Computed values

LuV2 [P6/mmm] / GGA-PBEsol / conventional cell volume (Z = 1) 51.46 Å³ / volume per atom 17.15 Å³
CsV2CTe2 [P4/mmm] / r²SCAN / conventional cell volume (Z = 1) 149.1 Å³
BaGa2Se4 [Cccm] / HSE / conventional cell volume 828.8 Å³ / number of formula units Z 4 / volume per atom 29.60 Å³
OsPdP6 [C2/m] / r²SCAN / conventional cell volume (32 atoms) 529.6 Å³
TeBiI [P3m1] / r2SCAN+rVV10 / conventional cell volume (3 atoms) 115.8 Å³
Cs3RbAu2P2 [Pm] / rev-vdW-DF2 / conventional cell volume 274.8 Å³ / number of formula units Z 1
antifluorite Rb2S [Fm-3m] / HSE / conventional cell volume (Z = 4) 471.4 Å³
Al2PAs [P-4m2] / GGA-PBEsol / conventional cell volume 86.62 Å³ / number of formula units Z 1
PdV2O6 [C2/c] / r²SCAN / conventional cell volume (Z = 4) 502.2 Å³
CaI2 [P-3m1] / r2SCAN+rVV10 / conventional cell volume (3 atoms) 121.1 Å³
wurtzite InN [P63mc] / DFT-LDA / conventional cell volume (Z = 2) 60.20 Å³
Ca8La8Mn7Fe8SiO48 [P1] / r2SCAN+U / conventional cell volume (Z = 1) 898.4 Å³